Simulation summary

Crystal & Space group & Theory & Result \\
\hline
Ge5CdSe4Te2 & Pmm2 & DFT-PBEsol & volume of the unit cell 276.9 Å³; number of atoms in the cell 12 \\
Hf4C3Cl2 & P-3m1 & r2SCAN+D4 & unit cell volume 139.4 Å³; number of formula units Z 1 \\
NaPtP & P-6m2 & DFT-PBEsol & volume of the conventional unit cell (3 atoms) 59.58 Å³ \\
Ni2NbSi & Pmn2_1 & DFT-r2SCAN & unit cell volume (80 atoms) 1007 Å³; volume per atom 12.59 Å³ \\
europium(II,III) sulfide & I-43d & rVV10 & conventional cell volume (28 atoms) 637.6 Å³ \\
SnNbS2 & P6_3/mmc & DFT-r2SCAN & unit-cell volume (Z = 2) 169.4 Å³ \\
WHf3S4Se4 & R3m & DFT-PBEsol & conventional cell volume (hexagonal axes) 789.4 Å³; number of formula units Z 3 \\
PtSeTe & P-3m1 & r2SCAN+rVV10 & conventional cell volume 135.7 Å³; number of formula units Z 2 \\
TaO(AsO4) & Cc & DFT-r2SCAN & cell volume V 380.2 Å³; number of formula units Z 4 \\
La3SiO2N3 & Fmm2 & DFT-r2SCAN & cell volume (Z = 8) 1031 Å³ \\
orthorhombic magnesium metasilicate perovskite & - & r2SCAN+D3(BJ)-ATM & cell volume 161.4 Å³; number of atoms in the cell 20 \\
La2YAlO6 & P21 & SevenNet-0 (machine-learned potential) & unit cell volume 304.8 Å³; number of atoms in the cell 20 \\
Li3MgGa4 & P-4m2 & PET-OMAD-S (machine-learned potential) & unit-cell volume (Z = 1) 129.6 Å³ \\
HfSnS2Se2 & Cm & optB88-vdW & unit cell volume 300.3 Å³; number of formula units Z 2 \\
In2B2NAs3 & Amm2 & DFT-r2SCAN & volume of the conventional unit cell 289.6 Å³; number of formula units Z 2; volume per atom 18.10 Å³ \\
K5AgO2Se & P4/mmm & r2SCAN+rVV10 & unit cell volume 250.0 Å³; number of atoms in the cell 9 \\
silica & Cc & PET-OMAD-S (machine-learned potential) & conventional cell volume (Z = 8) 370.6 Å³ \\
CaMg2NAs & P4/mmm & rVV10 & cell volume (Z = 1) 87.81 Å³ \\
Y3RuGe2 & Pnma & DFT-r2SCAN & unit cell volume 551.8 Å³; number of atoms in the cell 24 \\
trinickel boride & Pnma & DFT-HSE06 & cell volume V 145.9 Å³; number of formula units Z 4 \\
Rb2NaTlF6 & Fm-3m & PBE0 & cell volume (40 atoms) 698.4 Å³; volume per atom 17.46 Å³ \\
KH & Fm-3m & HSEsol & volume of the unit cell (Z = 4) 176.0 Å³ \\
Ga3Al2N5 & R3m & DFT-r2SCAN & unit cell volume (hexagonal axes) 330.8 Å³; number of atoms in the cell 30 \\
ZnAlGaSe4 & Imma & vdW-DF & cell volume V 677.1 Å³; number of atoms in the cell 28; volume per atom 24.18 Å³ \\
Nb2SiO5 & P-1 & DFT-r2SCAN & cell volume V 397.8 Å³; number of formula units Z 4; volume per atom 12.43 Å³ \\
La2RuAlO6 & P4/mmm & DFT-PBE & unit cell volume 118.5 Å³; number of atoms in the cell 10 \\
potassium hexafluorocobaltate(III) & Fm-3m & DFT-r2SCAN & unit cell volume (Z = 4) 628.0 Å³ \\
Ho3As2S & Immm & r2SCAN+rVV10 & volume of the conventional unit cell (Z = 2) 271.6 Å³ \\
Zr4NS & I4_1md & MACE-MPA-0 (machine-learned potential) & cell volume (Z = 4) 445.8 Å³; volume per atom 18.57 Å³ \\
Ga4AlP4As & I-4m2 & DFT-HSE06 & volume of the conventional unit cell 418.2 Å³; number of formula units Z 2; volume per atom 20.91 Å³ \\
GeSe3 & P4_3 & DFT-r2SCAN & volume of the unit cell 445.8 Å³; number of formula units Z 4 \\
ScCoCuGa & F-43m & DFT-r2SCAN & unit cell volume 227.8 Å³; number of formula units Z 4; volume per atom 14.24 Å³ \\